Crystal	Symmetry	Functional	Remark	Result
titanium monoaluminide (TiAl)	R-3m	EAM (force field)	-	unit cell volume (hexagonal axes) 99.21 Å³; number of atoms in the cell 6
Ge2BiSb3Te8	Cm	rev-vdW-DF2	-	unit cell volume (Z = 2) 882.1 Å³
TiSi3Ge4	Pm	PBEsol	-	unit cell volume (Z = 1) 152.6 Å³; volume per atom 19.08 Å³
ordered Ca0.25Sr0.75S	P4/mmm	r2SCAN	-	unit cell volume (8 atoms) 212.3 Å³
Nb2La5O12	C2/m	BEEF-vdW	-	volume of the unit cell (38 atoms) 606.1 Å³
AlCr4Mo	F-43m	PET-OMAD-S (machine-learned potential)	-	unit cell volume 299.8 Å³; number of formula units Z 4; volume per atom 12.49 Å³
TiWSi2	Pmc21	r2SCAN	-	conventional cell volume (8 atoms) 114.4 Å³; volume per atom 14.29 Å³
Sr2LiAs	R3m	r²SCAN+rVV10	-	unit cell volume (hexagonal axes) 390.5 Å³; number of formula units Z 3
In3BiTe2	C2/m	PET-OMAD-S (machine-learned potential)	-	volume of the unit cell (12 atoms) 350.6 Å³
CsCdBr3	P63/mmc	PBE	-	volume of the conventional unit cell (Z = 2) 373.0 Å³; volume per atom 37.30 Å³
BiSbO4	Pnna	HSE06	-	unit cell volume 322.3 Å³; number of formula units Z 4; volume per atom 13.43 Å³
BeHg3Te2S2	Amm2	mBEEF	-	cell volume V 432.5 Å³; number of formula units Z 2
In2ScN3	P3m1	PET-MAD-S 1.6 (machine-learned potential)	-	unit cell volume (Z = 1) 91.54 Å³
GaNH2	R3m	rev-vdW-DF2	-	cell volume V (hexagonal axes) 126.1 Å³; number of formula units Z 3; volume per atom 10.51 Å³
K2BaP6	P6/mcc	PBEsol	-	unit cell volume 484.6 Å³; number of formula units Z 2; volume per atom 26.92 Å³
CoS2Cl2	C2/m	PBEsol	-	unit cell volume (Z = 4) 402.2 Å³; volume per atom 20.11 Å³
Sb2PClI2	Pmc21	LDA	-	unit cell volume (12 atoms) 347.0 Å³
Li4H3O3Cl	P21/m	PBE	-	unit-cell volume 251.5 Å³; number of atoms in the cell 22
discandium carbide (Sc2C)	Pnnm	MACE-MPA-0 (machine-learned potential)	doubtful	unit cell volume (Z = 2) 100.8 Å³; volume per atom 16.79 Å³
Zr4HfN5	I4/m	PBEsol	-	unit-cell volume 234.4 Å³; number of formula units Z 2
AlYLa2O6	P4/mmm	r2SCAN	-	unit cell volume (10 atoms) 134.1 Å³
ordered Ga0.5Al0.5Bi	P3m1	PBEsol	-	unit cell volume (4 atoms) 127.4 Å³; volume per atom 31.85 Å³
AgSrP	P63/mmc	TM	-	conventional cell volume 136.1 Å³; number of atoms in the cell 6
V2P4S13	P-1	r²SCAN+rVV10	-	unit cell volume (38 atoms) 885.0 Å³